{"formula": "tetragonal Cs2PtI4", "sg": "P4/mmm, tetragonal", "xc": "r²SCAN+rVV10", "cell volume V [Å³]": 341.2, "number of formula units Z": 1}
{"formula": "tetragonal CaGaN", "sg": "P4/nmm, tetragonal", "xc": "GGA-PBEsol", "cell volume V [Å³]": 93.21, "number of atoms in the cell": 6}
{"formula": "Pt2CuAl", "sg": "I4/mmm", "xc": "PET-OMAD-S (machine-learned potential)", "cell volume V [Å³]": 108.8, "number of atoms in the cell": 8}
{"formula": "trigonal K2CoH7", "sg": "P3m1, trigonal", "xc": "r²SCAN", "cell volume V [Å³]": 118.0, "number of formula units Z": 1}
{"formula": "monoclinic Rb2NaNpSe4", "sg": "P2/m, monoclinic", "xc": "r²SCAN+rVV10", "cell volume V [Å³]": 245.0, "number of atoms in the cell": 8}
{"formula": "tetragonal SrAu2Ga2", "sg": "P4/nmm, tetragonal", "xc": "PET-OMAD-S (machine-learned potential)", "cell volume V [Å³]": 208.4, "number of atoms in the cell": 10}
{"formula": "tetragonal CoCu3Pt4", "sg": "P4/mmm, tetragonal", "xc": "GGA-PBEsol", "cell volume V (8 atoms) [Å³]": 105.5}
{"formula": "SrMgIn2Ga", "sg": "I-4m2", "xc": "r²SCAN", "cell volume V (10 atoms) [Å³]": 261.8}
{"formula": "trigonal AuAgCu2In2", "sg": "P3m1, trigonal", "xc": "r²SCAN", "cell volume V (Z = 1) [Å³]": 101.4}
{"formula": "rhombohedral CoNi3Al4", "sg": "R3, rhombohedral", "xc": "BLYP", "cell volume V (hexagonal axes, 24 atoms) [Å³]": 305.9}
{"formula": "Zr2OSe3", "sg": "Pnma", "xc": "r²SCAN+rVV10", "cell volume V (24 atoms) [Å³]": 492.2}
{"formula": "tetragonal Sc2AlH2", "sg": "I4/mmm, tetragonal", "xc": "r²SCAN", "cell volume V (Z = 2) [Å³]": 132.7}
{"formula": "monoclinic PbMg4Te2Se3", "sg": "Cm, monoclinic", "xc": "PET-MAD-S 1.6 (machine-learned potential)", "cell volume V (Z = 2) [Å³]": 620.4}
{"formula": "BaNiBiO6", "sg": "P312", "xc": "r²SCAN", "cell volume V (Z = 1) [Å³]": 138.0, "volume per atom [Å³]": 15.33}
{"formula": "ScInGaN3", "sg": "P3m1", "xc": "GGA-PBEsol", "cell volume V [Å³]": 66.39, "number of atoms in the cell": 6, "volume per atom [Å³]": 11.07}
{"formula": "orthorhombic Fe4Co", "sg": "Fmmm, orthorhombic", "xc": "MACE-MPA-0 (machine-learned potential)", "cell volume V [Å³]": 235.4, "number of atoms in the cell": 20}
{"formula": "Fe4Rh2Ir3", "sg": "C2/m", "xc": "r²SCAN", "cell volume V [Å³]": 239.4, "number of formula units Z": 2}
{"formula": "rhombohedral Li5Ti3S8", "sg": "R-3m, rhombohedral", "xc": "r²SCAN", "cell volume V (hexagonal axes) [Å³]": 776.2, "number of atoms in the cell": 48, "volume per atom [Å³]": 16.17}
{"formula": "BeB2C2", "sg": "P-421m", "xc": "r²SCAN", "cell volume V [Å³]": 62.70, "number of atoms in the cell": 10}
{"formula": "monoclinic RbBa2IO6", "sg": "P21/m, monoclinic", "xc": "GGA-PBE", "cell volume V (Z = 2) [Å³]": 352.8}
{"formula": "monoclinic ScSb3F12", "sg": "Cm, monoclinic", "xc": "r²SCAN+D3", "cell volume V [Å³]": 454.7, "number of atoms in the cell": 32}
{"formula": "tetragonal Li4SmTl4Pb", "sg": "P4/m, tetragonal", "xc": "r²SCAN", "cell volume V (10 atoms) [Å³]": 228.1}
{"formula": "rhombohedral K3Ce3PaS8", "sg": "R-3m, rhombohedral", "xc": "r²SCAN+rVV10", "cell volume V (hexagonal axes) [Å³]": 1332, "number of atoms in the cell": 45}
{"formula": "InGaP2", "sg": "Cmmm", "xc": "BEEF-vdW", "cell volume V [Å³]": 1199, "number of formula units Z": 12}